Computed values

Q: What does HSE06 give for LiMo₂S₄F (P3̄m1)?
A: The computed band gap is 1.54 eV.